Computed values

Ga5Ni2RuTi2 (P4/mmm) | DFT (r2SCAN) | volume of the unit cell (10 atoms) 137.6 Å³
Al2LaKAs2 (Pm) | DFT-PBE | unit cell volume (Z = 1) 192.4 Å³ | volume per atom 32.07 Å³
InAuS2 (R-3m) | MACE-MPA-0 (machine-learned potential) | unit cell volume (hexagonal axes, Z = 3) 297.6 Å³ | volume per atom 24.80 Å³
silver iodide (AgI) (F-43m) | DFT (r2SCAN) | cell volume V 284.4 Å³ | number of formula units Z 4